We ran vdW-DF on B2 CaTl and found that its volume of the unit cell (Z = 1) is 62.67 Å³.

We ran PW91 on half-Heusler MgAuSn in F-43m and found that its volume of the unit cell (12 atoms) is 275.8 Å³ and its volume per atom is 22.98 Å³.

We ran r²SCAN+rVV10 on PtS2 in P63mc and found that its volume of the unit cell (6 atoms) is 115.9 Å³.

When MgPb5 in P63/mmc is calculated with DFT-r2SCAN, the volume of the unit cell (12 atoms) is 362.4 Å³ and the volume per atom is 30.20 Å³.

When CH2O2F2·HF in P-1 is calculated with r²SCAN+rVV10, the volume of the unit cell (Z = 2) is 159.8 Å³ and the volume per atom is 8.880 Å³.

We ran DFT-PBE on Sc9WCo3P in P63/mmc and found that its volume of the unit cell (Z = 2) is 521.9 Å³.

We ran DFT-PBE on Ba3Al2Si3 in P-62m and found that its volume of the unit cell is 243.7 Å³ and its number of atoms in the cell is 8.

We ran CHGNet 0.3.0 (machine-learned potential) on V2MoO8 in Cmm2 and found that its volume of the unit cell is 300.4 Å³, its number of formula units Z is 2 and its volume per atom is 13.65 Å³.

When LiIr2Sn in Fm-3m is calculated with DFT-r2SCAN, the volume of the unit cell (16 atoms) is 234.4 Å³.

We ran WC on HfNbC2 in P4/mmm and found that its volume of the unit cell (Z = 1) is 46.54 Å³.

When SrAg2 in Imma is calculated with DFT-r2SCAN, the volume of the unit cell is 306.4 Å³ and the number of atoms in the cell is 12.

We ran r²SCAN+U on Cu16CoIn7O32 in P1 and found that its volume of the unit cell (Z = 1) is 573.4 Å³ and its volume per atom is 10.24 Å³.

We ran DFT-r2SCAN on Rb3Ac2AuS4 in P2/m and found that its volume of the unit cell is 1386 Å³, its number of formula units Z is 4 and its volume per atom is 34.64 Å³.

When Sr7PbO8 in Fm-3m is calculated with r²SCAN+rVV10, the volume of the unit cell is 1097 Å³, the number of formula units Z is 4 and the volume per atom is 17.14 Å³.

When Ti in Fd-3m is calculated with revTPSS, the volume of the unit cell is 425.1 Å³ and the number of atoms in the cell is 24.

We ran r²SCAN+rVV10 on CdFe2Se4 in P222 and found that its volume of the unit cell is 182.1 Å³ and its number of formula units Z is 1.

We ran DFT-r2SCAN on Mo5InB5 in Cmmm and found that its volume of the unit cell (Z = 4) is 509.5 Å³.

We ran DFT-PBE on ordered Sn0.5Ge0.5Sb in P-3m1 and found that its volume of the unit cell is 109.5 Å³, its number of atoms in the cell is 4 and its volume per atom is 27.39 Å³.

When PrGaSe2 in Pm is calculated with DFT-r2SCAN, the volume of the unit cell is 96.19 Å³ and the number of atoms in the cell is 4.

We ran r²SCAN+rVV10 on NaPtGa2 in Pnma and found that its volume of the unit cell (Z = 8) is 573.8 Å³.

We ran r²SCAN+U on Fr2AgNiF6 in I4/mmm and found that its volume of the unit cell is 346.6 Å³ and its number of formula units Z is 2.

When Li3AgBi4Zr2O8Se4 in C222 is calculated with DFT-r2SCAN, the volume of the unit cell (44 atoms) is 697.5 Å³.

We ran BLYP on CaGaO in P4/nmm (remark: doubtful: it relaxed to a cell whose proportions differ from the given one's by over 8%) and found that its volume of the unit cell is 112.1 Å³, its number of atoms in the cell is 6 and its volume per atom is 18.68 Å³.

We ran DFT-r2SCAN on PrOsPO in P4/nmm and found that its volume of the unit cell (Z = 2) is 137.4 Å³.

We ran PET-OMAD-S (machine-learned potential) on In3AlAs4 in P3m1 and found that its volume of the unit cell is 214.9 Å³ and its number of formula units Z is 1.

We ran PET-OMAD-S+D3(BJ) (machine-learned potential) on Mg2GeSiN4 in I-4 and found that its volume of the unit cell is 175.4 Å³ and its number of formula units Z is 2.

We ran r²SCAN+rVV10 on P4S6 in F-43m and found that its volume of the unit cell (Z = 4) is 1033 Å³.

When Nb2WMo2 in I4/mmm is calculated with PET-OMat-S (machine-learned potential), the volume of the unit cell is 167.7 Å³, the number of formula units Z is 2 and the volume per atom is 16.77 Å³.

When YRhSn in P-62m is calculated with DFT-r2SCAN, the volume of the unit cell is 188.5 Å³ and the number of atoms in the cell is 9.

When CaSnSe2 in C2/m is calculated with r²SCAN+SOC, the volume of the unit cell (8 atoms) is 214.4 Å³ and the volume per atom is 26.80 Å³.

We ran DFT-PBE on NaCl-type AlAs and found that its volume of the unit cell (8 atoms) is 149.8 Å³.

When C3H3BrN2O3 in P21/m is calculated with MACE-MPA-0+D3(BJ) (machine-learned potential), the volume of the unit cell (Z = 2) is 317.2 Å³.